Q: What does r2SCAN+rVV10 give for amorphous AlN (remark: a learned potential made the glass)?
A: The c$_v$ (harmonic, 100 K) is 0.175 J/(g K), the c$_v$ (harmonic, 150 K) is 0.347 J/(g K), the c$_v$ (harmonic, 200 K) is 0.510 J/(g K), the c$_v$ (harmonic, 250 K) is 0.647 J/(g K), the c$_v$ (harmonic, 300 K) is 0.757 J/(g K) and the c$_v$ (harmonic, 400 K) is 0.909 J/(g K).

Q: What does r2SCAN+rVV10 give for InGeAsS in P3m1, no. 156?
A: The V$_{zz}$(S) is -3.92 ×10²¹ V/m², the η of the EFG at S is 0.00, the abs(C$_Q$) for S is 6.58 MHz and the maximum sulfur nuclear quadrupole resonance (NQR) frequency is 3.29 MHz.

Q: What does BEEF-vdW give for BaIr2Ga5 in Immm?
A: The calculated electronic band gap is 0.00 eV.

Task: estimate the r2SCAN+rVV10 with HSE06 band edges result for 1L-lanthanum oxybromide/1L-hafnium nitride bromide.
Answer: CBO (top layer relative to the bottom layer) 1.65 eV

Task: estimate the hybrid DFT (HSE06) result for a neutral Zn-on-Ag antisite in IrAg2Zn5 in C2/m (32-atom cell, from the pure elements) (remark: doubtful: it includes the strain energy of another functional's geometry).
Answer: formation enthalpy 0.02 eV

Task: estimate the DFT (r2SCAN) result for La3InSn6 in Cmmm.
Answer: minimum Sn–Sn interatomic distance 3.00 Å, La–In nearest-neighbor distance 3.29 Å and La–Sn nearest-neighbor distance 3.32 Å

Task: estimate the r2SCAN+rVV10 result for Ca$_4$Y$_3$ScTe$_8$ (calcium yttrium scandium telluride) in R-3m, no. 166.
Answer: Bader volume averaged over Ca sites 14.5 Å³, Bader volume averaged over Y sites 17.2 Å³, Bader volume averaged over Sc sites 13.5 Å³ and Bader volume averaged over Te sites 43.9 Å³

Q: What does r2SCAN+rVV10 give for the (100) surface of Rb2LiDyBr6 in Fm-3m (ending in half a plane of Rb2Br2 over LiDyBr4) (remark: 4f levels left out)?
A: The isotropic part of the surface stress tensor (positive for tension) is 0.2 N/m.

Task: estimate the DFT (r2SCAN) result for W$_2$CrMn$_3$ intermetallic in R-3m, no. 166.
Answer: calculated electronic band gap 0.00 eV

Q: What does DFT (r2SCAN) give for TiV$_3$Ru$_8$SnGe$_3$ in Pm-3m, no. 221?
A: The volume is 13.9 Å3/atom.

Task: estimate the hybrid DFT (HSE06) result for Pt$_6$GaBi intermetallic in P4/mmm, no. 123.
Answer: calculated electronic band gap 0.00 eV

Q: What does OFR2 give for cobalt monoboride in Pnma, no. 62?
A: The N(E) within ~0.4 eV of E$_F$ is 0.375 states/eV per atom.